Task: estimate the r2SCAN meta-GGA result for Fe2Ga [P2_1/m].
Answer: cell volume (6 atoms) 74.96 Å³

Q: What does rVV10 give for CCl3F3Ge [C2/m]?
A: The cell volume (32 atoms) is 676.3 Å³ and the volume per atom is 21.14 Å³.

Q: What does r2SCAN meta-GGA give for Pt2SnSb3 [Pm]?
A: The cell volume is 142.0 Å³ and the number of atoms in the cell is 6.

Q: What does r2SCAN meta-GGA give for CaAg [Cmcm]?
A: The cell volume (Z = 4) is 214.9 Å³ and the volume per atom is 26.86 Å³.

Task: estimate the DFT (PBEsol) result for KZrO3 [C2/m].
Answer: cell volume (20 atoms) 285.9 Å³ and volume per atom 14.29 Å³

Task: estimate the DFT-LDA result for MgVIrZn [F-43m].
Answer: cell volume 218.6 Å³ and number of atoms in the cell 16

Task: estimate the r2SCAN meta-GGA result for Co2RhGa4 [I4/mmm].
Answer: cell volume 193.3 Å³ and number of atoms in the cell 14

Task: estimate the DFT (PBEsol) result for Zr6SiSb2 [P-62m].
Answer: cell volume (9 atoms) 189.8 Å³

Task: estimate the HSE06 hybrid DFT result for PbNb2S6 [P-31m].
Answer: cell volume (Z = 1) 216.5 Å³

Q: What does r2SCAN meta-GGA give for BaHfTe3 [Cmcm]?
A: The cell volume is 677.6 Å³, the number of atoms in the cell is 20 and the volume per atom is 33.88 Å³.

Task: estimate the MACE-MPA-0 (machine-learned potential) result for Li4SiGeO6 [Cm].
Answer: cell volume 256.5 Å³ and number of formula units Z 2

Task: estimate the PET-MAD-S 1.6+D3(BJ) (machine-learned potential) result for CdGaAlSTe2Se [P1].
Answer: cell volume 195.7 Å³, number of formula units Z 1 and volume per atom 27.96 Å³